NiPtCu (P4/nmm) by r2SCAN + SOC -> MCA constant -2.37 MJ/m³, E_MAE -0.56 meV per magnetic atom, total spin magnetisation (μ₀M_spin) 0.29 T
stannite-type copper manganese tin sulfide by r2SCAN + SOC -> MCA constant 0.047 MJ/m³, E_MAE 0.048 meV per magnetic atom
Ni9Ga2Al (P4/mmm) by r2SCAN + SOC -> MCA constant -0.0060 MJ/m³, E_MAE -0.0005 meV per magnetic atom, total spin magnetisation (μ₀M_spin) 0.25 T
AuPd6V2 (Fmmm) by r2SCAN + SOC -> MCA constant 0.90 MJ/m³, E_MAE 0.38 meV per magnetic atom
TaCoIrZn (F-43m) by r2SCAN + SOC -> MCA constant -3.70 MJ/m³, E_MAE -1.3 meV per magnetic atom
MnZr2N3 (Immm) by r2SCAN + SOC -> MCA constant 0.41 MJ/m³, E_MAE 0.17 meV per magnetic atom
ZnVZr2 (P4/mmm) by r2SCAN + SOC -> MCA constant 0.41 MJ/m³, E_MAE 0.19 meV per magnetic atom
PtIr2Fe (P2/m) by r2SCAN + SOC -> MCA constant 1.41 MJ/m³, E_MAE 0.49 meV per magnetic atom